DFT results

| Compound | Symmetry | Functional | Remark | Result |
|---|---|---|---|---|
| Hf2S3 | R3m | DFT-r2SCAN | - | conventional cell volume (hexagonal axes, 15 atoms) 310.7 Å³ |
| ZnInF6 | R-3 | DFT-PBEsol | - | conventional cell volume (hexagonal axes) 331.6 Å³; number of atoms in the cell 24 |
| Sr2Ga2TaNbO10 | P-1 | DFT-HSE06 | - | conventional cell volume 219.2 Å³; number of formula units Z 1 |
| RbCdP | P6_3/mmc | vdW-DF3-opt1 | - | conventional cell volume (Z = 2) 175.4 Å³ |
| SrCuCrSe3 | P21/m | DFT-r2SCAN | - | conventional cell volume 262.2 Å³; number of atoms in the cell 12 |
| Pb2HfTiO6 | Pmm2 | DFT-PBE | - | conventional cell volume 138.8 Å³; number of formula units Z 1 |
| Hf3CN2 | Immm | DFT-r2SCAN | - | conventional cell volume (12 atoms) 142.8 Å³ |
| LaYNi8Ge2 | Immm | HSE12 | - | conventional cell volume (Z = 2) 337.8 Å³ |
| La3O4Br | P4/mmm | MACE-MPA-0 (machine-learned potential) | - | conventional cell volume 162.5 Å³; number of atoms in the cell 8 |
| lithium zirconium nitride | P-3m1 | DFT-r2SCAN | - | conventional cell volume 50.55 Å³; number of formula units Z 1 |
| W2Ru4IrPt | Amm2 | r²SCAN+SOC | - | conventional cell volume 227.7 Å³; number of atoms in the cell 16 |
| Zr2Te | C2/m | DFT-r2SCAN | - | conventional cell volume 605.5 Å³; number of atoms in the cell 24 |
| SrPb5Te6 | C2/m | DFT-PBEsol | - | conventional cell volume 811.9 Å³; number of atoms in the cell 24 |
| Cu2GaTe3 | Imm2 | r²SCAN+rVV10 | - | conventional cell volume (12 atoms) 312.4 Å³ |
| CaZrPb2O6 | P4mm | DFT-r2SCAN | - | conventional cell volume (10 atoms) 149.1 Å³ |
| Hf4CN3 | Pm-3m | PET-OMat-S (machine-learned potential) | - | conventional cell volume (Z = 1) 95.05 Å³; volume per atom 11.88 Å³ |
| copper antimony diselenide | P3m1 | DFT-r2SCAN | - | conventional cell volume (Z = 1) 94.12 Å³ |
| CdSnBr6 | R-3 | DFT-r2SCAN | - | conventional cell volume (hexagonal axes, 24 atoms) 721.4 Å³ |
| Sr3In2As4 | C2/m | r²SCAN+rVV10 | - | conventional cell volume (Z = 2) 534.8 Å³; volume per atom 29.71 Å³ |
| PtSn4 | Ccce | MACE-MPA-0 (machine-learned potential) | - | conventional cell volume (Z = 4) 490.3 Å³; volume per atom 24.52 Å³ |
| Y12Ni6In | Im-3 | DFT-PBE | - | conventional cell volume (Z = 2) 919.2 Å³; volume per atom 24.19 Å³ |
| Ba3ZnAs2O | P4/mmm | DFT-PBEsol | - | conventional cell volume (Z = 1) 226.0 Å³ |
| C11H9O10 | P-3 | DFT-r2SCAN | - | conventional cell volume (Z = 2) 726.0 Å³ |
| GeSbS3 | R-3 | optPBE-vdW | - | conventional cell volume (hexagonal axes, Z = 6) 752.2 Å³ |
| Zr4Rh4SbAs3 | P-43m | DFT-PBEsol | - | conventional cell volume 226.2 Å³; number of formula units Z 1; volume per atom 18.85 Å³ |
| GdPdCd | P-62m | DFT-PBEsol | - | conventional cell volume (Z = 3) 191.6 Å³; volume per atom 21.29 Å³ |
| NaAuP2 | Cm | DFT-r2SCAN | doubtful: it relaxed to a cell whose proportions differ from the given one's by over 8% | conventional cell volume 183.8 Å³; number of atoms in the cell 8; volume per atom 22.97 Å³ |
| spinel zinc silicate | - | RPBE | - | conventional cell volume (56 atoms) 575.3 Å³ |
| Ga2S3 | R-3 | r²SCAN+rVV10 | - | conventional cell volume (hexagonal axes) 554.5 Å³; number of formula units Z 6 |
| ZrAl4C4 | P-3m1 | DFT-PBEsol | - | conventional cell volume 211.1 Å³; number of formula units Z 2 |
| CsNi2In9 | P6/mmm | DFT-r2SCAN | - | conventional cell volume (Z = 1) 295.0 Å³; volume per atom 24.58 Å³ |
| Ca5(BO3)3F | Cm | rVV10 | - | conventional cell volume (36 atoms) 458.6 Å³ |